Computed values

[DFT-r2SCAN] Ca2MnIr4Si3 (space group P-4m2): plasma frequency ω_p = 2.77 eV, root mean square (RMS) electron velocity on the Fermi surface = 3.99 ×10⁵ m/s, ρ_0λ product = 27.1 ×10⁻¹⁶ Ω m², smallest intraband plasma frequency = 2.58 eV, max. plasma freq. = 3.11 eV, best-axis ρλ = 23.1 ×10⁻¹⁶ Ω m²
[DFT-r2SCAN] Mg2PdAg (space group Fm-3m): plasma frequency ω_p = 8.27 eV, root mean square (RMS) electron velocity on the Fermi surface = 11.7 ×10⁵ m/s, ρ_0λ product = 8.59 ×10⁻¹⁶ Ω m²
[DFT-r2SCAN] Mn2TiSe4 (space group Cm): plasma frequency ω_p = 0.60 eV, root mean square (RMS) electron velocity on the Fermi surface = 1.92 ×10⁵ m/s, ρ_0λ product = 296 ×10⁻¹⁶ Ω m², smallest intraband plasma frequency = 0.40 eV, max. plasma freq. = 0.87 eV, best-axis ρλ = 159 ×10⁻¹⁶ Ω m²
[DFT-r2SCAN] Ti4Cu2N (space group Fd-3m): plasma frequency ω_p = 1.89 eV, root mean square (RMS) electron velocity on the Fermi surface = 1.81 ×10⁵ m/s, ρ_0λ product = 26.6 ×10⁻¹⁶ Ω m², current spin polarization = 21 %
[DFT-r2SCAN] Y3RuGa (space group Fmmm): plasma frequency ω_p = 2.91 eV, root mean square (RMS) electron velocity on the Fermi surface = 3.97 ×10⁵ m/s, ρ_0λ product = 24.2 ×10⁻¹⁶ Ω m², smallest intraband plasma frequency = 2.72 eV, max. plasma freq. = 3.00 eV, best-axis ρλ = 22.7 ×10⁻¹⁶ Ω m²
[r2SCAN+rVV10] Hf5Te8 (space group C2/m): plasma frequency ω_p = 2.41 eV, root mean square (RMS) electron velocity on the Fermi surface = 4.04 ×10⁵ m/s, ρ_0λ product = 35.7 ×10⁻¹⁶ Ω m², smallest intraband plasma frequency = 1.35 eV, max. plasma freq. = 2.83 eV, best-axis ρλ = 26.4 ×10⁻¹⁶ Ω m²
[DFT-r2SCAN] VMo4 (space group C2/m): plasma frequency ω_p = 7.23 eV, root mean square (RMS) electron velocity on the Fermi surface = 7.80 ×10⁵ m/s, ρ_0λ product = 7.72 ×10⁻¹⁶ Ω m², smallest intraband plasma frequency = 6.97 eV, max. plasma freq. = 7.64 eV, best-axis ρλ = 6.96 ×10⁻¹⁶ Ω m²
[DFT-r2SCAN] V2Ni3Rh4 (space group C2/m): plasma frequency ω_p = 3.41 eV, root mean square (RMS) electron velocity on the Fermi surface = 2.34 ×10⁵ m/s, ρ_0λ product = 11.1 ×10⁻¹⁶ Ω m², smallest intraband plasma frequency = 3.21 eV, max. plasma freq. = 3.58 eV, best-axis ρλ = 10.4 ×10⁻¹⁶ Ω m²